DFT results

When the (100) face of tetragonal ScCo4Sb2 (scandium cobalt antimonide) (space group No. 136) (film thickness 10.9 Å) is calculated with PBEsol+DMFT, the linear specific heat coefficient γ is 95.13 mJ/(mol K²). We ran r2SCAN on orthorhombic intermetallic Y5ScAl6 (space group No. 71) and found that its energy above the convex hull is 49 meV/atom, its cohesive energy of the solid is 4.28 eV/atom, its total DOS at the Fermi energy is 0.34 per eV per atom, its γ_band is 9.6 mJ/(mol K²) and its theoretical density is 3.98 g cm⁻³. When monoclinic NaMn3O8 (sodium manganese oxide) (space group No. 12) is calculated with r²SCAN+U, the energy above the convex hull is 251 meV/atom, the total DOS at the Fermi energy is 0.35 per eV per atom, the γ_band is 9.8 mJ/(mol K²) and the theoretical density is 3.53 g cm⁻³. When NbRu2Pd (space group P4/mmm) is calculated with r2SCAN, the energy above the convex hull is 46 meV/atom, the cohesive energy of the solid is 6.01 eV/atom, the total DOS at the Fermi energy is 0.70 per eV per atom, the γ_band is 6.64 mJ/(mol K²) and the theoretical density is 11.37 g cm⁻³.